Simulation summary

formula, space group, case, functional, remark, result
nickel trifluoride, C2/m, -, hybrid DFT (HSE06), -, computed energy gap 3.05 eV
h-BN, P63/mmc, C on N's site next to Mg on B's site, PBE0, C_N–Mg_B(-1) has rearranged away from the named sites, trap level E_t − E_v (0/-) 2.63 eV
Rb2RuBr2Cl4, I4/mmm, -, r2SCAN+rVV10 shifted to the HSE06 gap, -, computed absorption onset relative to the band gap 0.25 eV; direct absorption onset at α = 10 μm⁻¹ 1.88 eV; ideal PCE at 0.5 μm absorber thickness (direct transitions only) 15.0 %
strontium scandium zirconium oxide (Sr2ScZrO6), P2_1/c, -, DFT (r2SCAN), -, C11 224 GPa; C12 113 GPa; C13 87.3 GPa; C22 218 GPa; C23 84.2 GPa; C33 245 GPa